{"compound": "Ca2CuAl7", "space_group": "P4mm, #99", "method": "GGA-PBEsol", "conventional cell volume (10 atoms) [Å³]": 195.0}
{"compound": "CrCo2Al", "space_group": "I4/mmm", "method": "GGA-PBEsol", "conventional cell volume (Z = 2) [Å³]": 89.63, "volume per atom [Å³]": 11.20}
{"compound": "Na2CuBe2O4", "space_group": "C2/m, #12", "method": "r²SCAN", "conventional cell volume [Å³]": 194.0, "number of atoms in the cell": 18}
{"compound": "NbNiSi", "space_group": "F-43m, #216", "method": "MACE-MPA-0 (machine-learned potential)", "conventional cell volume [Å³]": 180.8, "number of formula units Z": 4, "volume per atom [Å³]": 15.07}
{"compound": "Cu2Ta4O11", "space_group": "C2/c, #15", "method": "HSE06", "conventional cell volume (68 atoms) [Å³]": 832.3, "volume per atom [Å³]": 12.24}
{"compound": "WNi3Cu2", "space_group": "P4/mmm, #123", "method": "PET-OMat-S (machine-learned potential)", "conventional cell volume [Å³]": 71.97, "number of formula units Z": 1}
{"compound": "Nb5Si3", "space_group": "I4/mcm, #140", "method": "SCAN", "conventional cell volume (32 atoms) [Å³]": 513.3, "volume per atom [Å³]": 16.04}
{"compound": "Sr2SnTiO6", "space_group": "Pmm2, #25", "method": "GGA-PBEsol", "conventional cell volume (Z = 1) [Å³]": 126.9}